First-principles data

Crystal & Space group & Functional & Remark & Result \\
\hline
LaBe2H7 & P1 & DFT-r2SCAN & - & volume of the conventional unit cell (Z = 1) 101.8 Å³ \\
Y$_{2}$RhSi$_{2}$ & #127 & r2SCAN+rVV10 & - & volume of the conventional unit cell 189.9 Å³; number of atoms in the cell 10 \\
SrPb3 & Pm-3m & WC & - & volume of the conventional unit cell 123.3 Å³; number of atoms in the cell 4 \\
Hf2TiC3 & I4/mmm & DFT-r2SCAN & - & volume of the conventional unit cell 141.4 Å³; number of formula units Z 2; volume per atom 11.79 Å³ \\
AuTi$_{4}$N$_{3}$ & #194 & DFT-r2SCAN & - & volume of the conventional unit cell 182.1 Å³; number of atoms in the cell 16 \\
nickel (Ni) & - & DFT (LDA) & - & volume of the conventional unit cell 40.19 Å³; number of atoms in the cell 4 \\
hydrogen bromide phase III & - & r2SCAN+D3(BJ) & doubtful & volume of the conventional unit cell (8 atoms) 175.7 Å³; volume per atom 21.96 Å³ \\
strontium hafnate (SrHfO$_{3}$) & #62 & DFT-r2SCAN & - & volume of the conventional unit cell 273.0 Å³; number of atoms in the cell 20; volume per atom 13.65 Å³ \\
Mn$_{5}$V$_{3}$ & #65 & DFT-PBEsol & - & volume of the conventional unit cell 181.2 Å³; number of atoms in the cell 16; volume per atom 11.33 Å³ \\
TaNbFe & Fmmm & DFT-HSE06 & - & volume of the conventional unit cell 368.9 Å³; number of formula units Z 8 \\
Tl$_{4}$SnSe$_{2}$S$_{2}$ & #2 & DFT-r2SCAN & - & volume of the conventional unit cell (Z = 2) 563.6 Å³ \\
SiSeS & #10 & r2SCAN+D3(BJ) & - & volume of the conventional unit cell (6 atoms) 119.1 Å³ \\
Ca$_{4}$SeS$_{3}$ & #221 & DFT-r2SCAN & - & volume of the conventional unit cell 191.0 Å³; number of atoms in the cell 8 \\
Mg$_{2}$Nb$_{2}$O$_{7}$ & #12 & DFT-HSE06 & - & volume of the conventional unit cell 296.6 Å³; number of atoms in the cell 22 \\
SrCo$_{2}$Ga$_{3}$ & #63 & DFT-r2SCAN & - & volume of the conventional unit cell (Z = 4) 412.1 Å³ \\
KNa2LaI6 & R3 & r2SCAN+D3(BJ) & - & volume of the conventional unit cell (hexagonal axes, 30 atoms) 1265 Å³; volume per atom 42.17 Å³ \\
Ca$_{3}$ZnAl$_{2}$Si$_{3}$ & #189 & DFT-r2SCAN & - & volume of the conventional unit cell (Z = 1) 198.6 Å³; volume per atom 22.07 Å³ \\
titanium nitride (TiN) & - & DFT-PBE & - & volume of the conventional unit cell 77.27 Å³; number of atoms in the cell 8 \\
cubic Cs3AlF6 & Fm-3m & DFT-r2SCAN & - & volume of the conventional unit cell 795.0 Å³; number of formula units Z 4; volume per atom 19.87 Å³ \\
KInS2 & R-3m & DFT-r2SCAN & - & volume of the conventional unit cell (hexagonal axes, Z = 3) 288.5 Å³; volume per atom 24.04 Å³ \\
HfNb & Fd-3m & r2SCAN+rVV10 & - & volume of the conventional unit cell 314.1 Å³; number of atoms in the cell 16; volume per atom 19.63 Å³ \\
C$_{6}$H$_{12}$N$_{4}$O$_{8}$Ge & #2 & HSE06+D3(BJ) & doubtful: the cell isn't fully relaxed & volume of the conventional unit cell (Z = 2) 642.8 Å³; volume per atom 10.37 Å³ \\
Sr$_{2}$AgGe & #225 & DFT-r2SCAN & - & volume of the conventional unit cell (Z = 4) 456.3 Å³; volume per atom 28.52 Å³ \\
α-Ta2C & P-3m1 & AM05 & - & volume of the conventional unit cell (3 atoms) 40.78 Å³; volume per atom 13.59 Å³ \\
Ba$_{2}$Au$_{4}$BiSb$_{3}$ & #115 & r2SCAN+rVV10 & - & volume of the conventional unit cell (10 atoms) 268.7 Å³ \\
CdAsP & C2 & r2SCAN+rVV10 & - & volume of the conventional unit cell (Z = 4) 280.8 Å³ \\
NaLiIn$_{2}$Te$_{4}$ & #82 & PET-OMAD-S (machine-learned potential) & - & volume of the conventional unit cell (16 atoms) 564.1 Å³ \\
BaSrMgAs$_{2}$ & #8 & MACE-MPA-0 (machine-learned potential) & - & volume of the conventional unit cell (Z = 4) 623.0 Å³ \\
Co4GeSi3 & R3 & DFT-PBE & - & volume of the conventional unit cell (hexagonal axes) 270.0 Å³; number of formula units Z 3 \\
Cu$_{3}$Au$_{3}$In$_{2}$ & #47 & DFT-r2SCAN & - & volume of the conventional unit cell 129.6 Å³; number of atoms in the cell 8; volume per atom 16.20 Å³ \\
PaGe$_{3}$ & #221 & DFT-r2SCAN & - & volume of the conventional unit cell (Z = 1) 77.00 Å³ \\
Ti$_{4}$AgAl$_{5}$ & #123 & DFT-PBEsol & - & volume of the conventional unit cell (Z = 1) 158.1 Å³ \\